compound & space group & functional & result \\
\hline
hcp aluminium & - & EAM (force field) & conventional cell volume (2 atoms) 33.97 Å³ \\
Ag1 Mg3 Sb3 & #156 & r2SCAN+rVV10 & conventional cell volume 1929 Å³; number of formula units Z 11 \\
ordered Ta$_2$Se$_{0.25}$S$_{0.75}$ & #107 & BEEF-vdW & conventional cell volume (24 atoms) 443.9 Å³ \\
potassium fluoride (KF) & #225 & SCAN & conventional cell volume 148.5 Å³; number of atoms in the cell 8 \\
Ge7 Ir3 Sc1 & #167 & r²SCAN & conventional cell volume (hexagonal axes, 66 atoms) 1088 Å³ \\
Mo1 V4 Zr1 & #216 & r²SCAN & conventional cell volume (Z = 4) 365.8 Å³ \\
Si7 Sn5 & #8 & GFN1-xTB (tight binding) & conventional cell volume 623.3 Å³; number of formula units Z 2 \\
Ge4 Hf2 Ta1 Ti1 V4 & #38 & GGA-PBEsol & conventional cell volume 372.8 Å³; number of formula units Z 2 \\